DFT results

According to DFT (r2SCAN), Gd2CF2 (P-3m1, No. 164) has a Gd 5d orbital occupancy per atom of 1.5, a VBM-referenced center of mass of the occupied Gd 5d partial DOS of -2.83 eV, a Gd 4f orbital occupancy per atom of 7.1, a VBM-referenced center of mass of the occupied Gd 4f partial DOS of -3.98 eV, a C 2p orbital occupancy per atom of 3.4 and a VBM-referenced center of mass of the occupied C 2p partial DOS of -0.55 eV.
According to r²SCAN+rVV10, C7H6AgF3N4O3S (P21) has an Ag 4d orbital occupancy per atom of 9.8, a VBM-referenced center of mass of the occupied Ag 4d partial DOS of -2.12 eV, a C 2p orbital occupancy per atom of 2.6, a VBM-referenced center of mass of the occupied C 2p partial DOS of -5.67 eV, an O 2p orbital occupancy per atom of 4.8 and a VBM-referenced center of mass of the occupied O 2p partial DOS of -3.90 eV.
According to DFT (r2SCAN), TcLaSrN4 (P21/m, No. 11) has a La 5d orbital occupancy per atom of 1.4, a VBM-referenced center of mass of the occupied La 5d partial DOS of -2.16 eV, a La 4f orbital occupancy per atom of 0.2, a VBM-referenced center of mass of the occupied La 4f partial DOS of -1.09 eV, a Tc 4d orbital occupancy per atom of 4.5 and a VBM-referenced center of mass of the occupied Tc 4d partial DOS of -3.99 eV.
According to r²SCAN+U, CaNi3(CO3)4 (R32) has a Ni 3d orbital occupancy per atom of 8.2, a VBM-referenced center of mass of the occupied Ni 3d partial DOS of -2.64 eV, a C 2p orbital occupancy per atom of 1.4, a VBM-referenced center of mass of the occupied C 2p partial DOS of -6.71 eV, an O 2p orbital occupancy per atom of 4.9 and a VBM-referenced center of mass of the occupied O 2p partial DOS of -3.86 eV.
At the DFT (r2SCAN) level, CoBiSe (P213, No. 198) shows a Bi 6s orbital occupancy per atom of 1.8, a VBM-referenced center of mass of the occupied Bi 6s partial DOS of -10.76 eV, a Bi 6p orbital occupancy per atom of 3.0, a VBM-referenced center of mass of the occupied Bi 6p partial DOS of -3.04 eV, a Co 3d orbital occupancy per atom of 7.9 and a VBM-referenced center of mass of the occupied Co 3d partial DOS of -1.27 eV.
At the r²SCAN+rVV10 level, C14H12BrClN2O4 (P21, No. 4) shows a N 2p orbital occupancy per atom of 3.4, a VBM-referenced center of mass of the occupied N 2p partial DOS of -4.57 eV, a Br 4p orbital occupancy per atom of 5.0, a VBM-referenced center of mass of the occupied Br 4p partial DOS of -2.01 eV, a Cl 3p orbital occupancy per atom of 5.1 and a VBM-referenced center of mass of the occupied Cl 3p partial DOS of -2.56 eV.
According to DFT (r2SCAN), AlRh5Hf2B2 (P4/mbm, No. 127) has a Hf 5d orbital occupancy per atom of 2.8, a centroid of the occupied Hf 5d PDOS (E_F = 0) of -3.78 eV, a Rh 4d orbital occupancy per atom of 8.2, a centroid of the occupied Rh 4d PDOS (E_F = 0) of -3.81 eV, an Al 3p orbital occupancy per atom of 2.2 and a centroid of the occupied Al 3p PDOS (E_F = 0) of -4.00 eV.
According to r²SCAN+rVV10, C9H13N4NdO9 (P-1, No. 2) has a Nd 5d orbital occupancy per atom of 1.1, a VBM-referenced center of mass of the occupied Nd 5d partial DOS of -4.34 eV, a C 2p orbital occupancy per atom of 2.6, a VBM-referenced center of mass of the occupied C 2p partial DOS of -5.08 eV, an O 2p orbital occupancy per atom of 4.9 and a VBM-referenced center of mass of the occupied O 2p partial DOS of -3.90 eV.
According to DFT (r2SCAN), Pt4Y2Ge3Sb (P-4m2, No. 115) has an Y 4d orbital occupancy per atom of 2.0, a centroid of the occupied Y 4d PDOS (E_F = 0) of -2.75 eV, a Pt 5d orbital occupancy per atom of 9.0, a centroid of the occupied Pt 5d PDOS (E_F = 0) of -4.01 eV, a Ge 4s orbital occupancy per atom of 1.4 and a centroid of the occupied Ge 4s PDOS (E_F = 0) of -9.36 eV.
At the DFT (r2SCAN) level, AuCuPdSc (F-43m, No. 216) shows a Sc 3d orbital occupancy per atom of 1.8, a centroid of the occupied Sc 3d PDOS (E_F = 0) of -2.94 eV, a Pd 4d orbital occupancy per atom of 9.4, a centroid of the occupied Pd 4d PDOS (E_F = 0) of -3.13 eV, a Cu 3d orbital occupancy per atom of 9.8 and a centroid of the occupied Cu 3d PDOS (E_F = 0) of -2.49 eV.
At the DFT (r2SCAN) level, In3Rh2Y3 (P-62m, No. 189) shows an Y 4d orbital occupancy per atom of 2.0, a centroid of the occupied Y 4d PDOS (E_F = 0) of -2.20 eV, a Rh 4d orbital occupancy per atom of 8.5, a centroid of the occupied Rh 4d PDOS (E_F = 0) of -2.18 eV, an In 5s orbital occupancy per atom of 1.1 and a centroid of the occupied In 5s PDOS (E_F = 0) of -5.75 eV.
At the r²SCAN+rVV10 level, TiPb9O11 (P4, No. 75) shows a Pb 6s orbital occupancy per atom of 1.7, a VBM-referenced center of mass of the occupied Pb 6s partial DOS of -6.24 eV, a Pb 6p orbital occupancy per atom of 1.2, a VBM-referenced center of mass of the occupied Pb 6p partial DOS of -2.95 eV, a Ti 3d orbital occupancy per atom of 2.0 and a VBM-referenced center of mass of the occupied Ti 3d partial DOS of -3.29 eV.
At the DFT (r2SCAN) level, KHg2-type Al2Sr shows an Al 3p orbital occupancy per atom of 2.6 and a centroid of the occupied Al 3p PDOS (E_F = 0) of -2.53 eV.
According to DFT (r2SCAN), AlNiTiLi (F-43m, No. 216) has a Ti 3d orbital occupancy per atom of 3.0, a VBM-referenced center of mass of the occupied Ti 3d partial DOS of -1.33 eV, a Ni 3d orbital occupancy per atom of 8.8, a VBM-referenced center of mass of the occupied Ni 3d partial DOS of -2.06 eV, an Al 3p orbital occupancy per atom of 2.9 and a VBM-referenced center of mass of the occupied Al 3p partial DOS of -2.09 eV.
At the r²SCAN+rVV10 level, Sn3La8Sb3 (C2, No. 5) shows a Sn 5p orbital occupancy per atom of 3.0, a centroid of the occupied Sn 5p PDOS (E_F = 0) of -1.59 eV, a Sb 5s orbital occupancy per atom of 1.5, a centroid of the occupied Sb 5s PDOS (E_F = 0) of -9.32 eV, a Sb 5p orbital occupancy per atom of 3.6 and a centroid of the occupied Sb 5p PDOS (E_F = 0) of -2.61 eV.
At the DFT (r2SCAN) level, Al4NiSr (Pmma, No. 51) shows a Ni 3d orbital occupancy per atom of 8.9, a centroid of the occupied Ni 3d PDOS (E_F = 0) of -2.93 eV, an Al 3p orbital occupancy per atom of 2.4 and a centroid of the occupied Al 3p PDOS (E_F = 0) of -3.56 eV.